Calculated properties

S in P3_221; PBE+D3(BJ); unit cell volume 71.50 Å³; number of atoms in the cell 3; volume per atom 23.83 Å³
SiGe7 in P-43m; GFN1-xTB (tight binding); unit cell volume 192.0 Å³; number of formula units Z 1
CuCoTi in Cmcm; DFT (PBEsol); unit cell volume (12 atoms) 146.6 Å³
orthorhombic TiLaO3; DFT (r2SCAN); unit cell volume (20 atoms) 245.6 Å³; volume per atom 12.28 Å³
In3Ga3AlP7 in R3m; DFT (PBEsol); unit cell volume (hexagonal axes, Z = 3) 939.2 Å³; volume per atom 22.36 Å³
MoTi5 in P-3m1; r²SCAN+SOC; unit cell volume (6 atoms) 99.59 Å³; volume per atom 16.60 Å³
V4Mg2CN in P-3m1; mBEEF; unit cell volume 102.9 Å³; number of atoms in the cell 8
CuHf in P4/nmm; DFT (r2SCAN); unit cell volume 66.72 Å³; number of atoms in the cell 4
TiBr4 in P2/c; PBE+D3(BJ); unit cell volume 293.0 Å³; number of formula units Z 2
cubic BAs; GFN1-xTB (tight binding); unit cell volume 104.5 Å³; number of formula units Z 4
GaIn3N4 in Pm; MACE-MPA-0 (machine-learned potential); unit cell volume 119.4 Å³; number of atoms in the cell 8; volume per atom 14.93 Å³
PdCu in P3m1; MACE-MPA-0 (machine-learned potential); unit cell volume (4 atoms) 55.81 Å³
Ga3P2Sb in P3m1; PET-OMAD-S+D3(BJ) (machine-learned potential); unit cell volume 131.7 Å³; number of formula units Z 1
Sr2BaPAs in P4mm; DFT (PBE); unit cell volume (Z = 1) 209.1 Å³
InIr2Hf in I4/mmm; PET-OMAD-S (machine-learned potential); unit cell volume 132.8 Å³; number of formula units Z 2
In2AgNaSe4 in Fmm2; DFT (PBEsol); unit cell volume (Z = 4) 914.8 Å³